Within r2SCAN, orthorhombic TaCrFe2Ir12 (No. 25) (remark: not the ground state) is found to have a total moment μ_tot of 8.59 μB per formula unit.

Hf6Zr2C (Fm-3m) was studied in r2SCAN, where its net moment per formula unit equals 0.00 μB.

Within r2SCAN, trigonal CaAg2S2 (No. 164) is found to have a total moment μ_tot of 0.00 μB per formula unit.

Within HSE06, GdLiS2 (R-3m) (remark: other calculations of this phase find no net moment) is found to have a total spin moment per formula unit of 7.0 μB.

Within r2SCAN, tetragonal Ca26CuS27 (No. 139) (remark: the magnetic order is undecided) is found to have a total magnetic moment per formula unit of 1.00 μB.

Within r2SCAN, tetragonal PrNiSn3 (No. 107) (remark: 4f moments left out) is found to have a magnetic moment of 0.00 μB per formula unit.

Bi3Te3BrCl2 (P63cm) was studied in r²SCAN+rVV10, where its magnetic moment per formula unit equals 0.00 μB.

Within r2SCAN, tetragonal RbNaIn2Te4 (No. 124) is found to have a magnetic moment of 0.00 μB/formula unit.

Within r2SCAN, α-HgS is found to have a magnetic moment per formula unit of 0.00 μB.

Within PBE, tetragonal TiTaCo6 (No. 123) (remark: another spin order may be lower) is found to have a magnetic moment of 4.34 μB per formula unit.

orthorhombic PdCoB (No. 69) was studied in SCAN (remark: another spin order may be lower), where its total moment μ_tot equals 1.56 μB per formula unit.

MnCoPt3Fe3 (P-4m2) was studied in PBE (remark: another spin order may be lower), where its magnetic moment equals 14.89 μB/formula unit.

rhombohedral RbPrS2 (No. 166) was studied in r²SCAN+rVV10 (remark: 4f moments left out), where its magnetic moment equals 0.00 μB per formula unit.

trigonal AgCo2 (No. 164) was studied in r2SCAN (remark: another spin order may be lower), where its total magnetic moment equals 3.65 μB/formula unit.

Within r²SCAN+U, tetragonal La2NiO4 (No. 129) is found to have a magnetic moment per formula unit of 0.00 μB.

SeO4 (C2/c) was studied in MVS (remark: not the ground state), where its net magnetic moment equals 2.00 μB/formula unit.

In2Te5 (I4/m) was studied in r²SCAN+rVV10, where its net magnetic moment equals 0.00 μB/formula unit.

Within PBEsol, rhombohedral Cu3O2 (No. 166) is found to have a total magnetic moment of 0.47 μB per formula unit.

trigonal Sc2TaC2N (No. 164) was studied in r2SCAN, where its total spin moment equals 0.00 μB per formula unit.

Within r2SCAN, trigonal Na5Mo7Si4N18 (No. 156) (remark: the magnetic order is undecided) is found to have a total magnetic moment per formula unit of 1.40 μB.

Within r²SCAN+rVV10, tetragonal AlZrTe (No. 129) is found to have a magnetic moment of 0.00 μB per formula unit.

hexagonal Pr2PdAs2 (No. 194) was studied in r2SCAN (remark: 4f moments left out), where its magnetic moment per formula unit equals 0.00 μB.

Within PBEsol, monoclinic MoCr3O8 (No. 10) (remark: another spin order may be lower) is found to have a magnetic moment per formula unit of 7.09 μB.

Within r²SCAN+rVV10, tetragonal LiTaN2 (No. 141) is found to have a total moment μ_tot of 0.00 μB per formula unit.

cubic CrFe4Pd (No. 216) was studied in r²SCAN+rVV10, where its magnetic moment equals 15.19 μB/formula unit.

Within r2SCAN, tetragonal Mn3P (No. 82) is found to have a total magnetic moment per formula unit of 0.00 μB.

Within r2SCAN, tetragonal Sr3Cu2O6 (No. 139) is found to have a total spin moment of 0.00 μB per formula unit.

Within r2SCAN, rhombohedral NaBr3 (No. 166) is found to have a total spin moment of 0.00 μB/formula unit.

orthorhombic TiNi6Zn (No. 65) was studied in r2SCAN, where its net magnetic moment equals 1.63 μB/formula unit.

double perovskite Sr2AlTaO6 (Fm-3m) was studied in HSE06, where its total spin moment per formula unit equals 0.00 μB.

Within r²SCAN+rVV10, triclinic Ag2InSbO6 (No. 1) is found to have a magnetic moment of 0.00 μB per formula unit.

CoO (P63/mmc) was studied in HSE06, where its magnetic moment equals 0.00 μB/formula unit.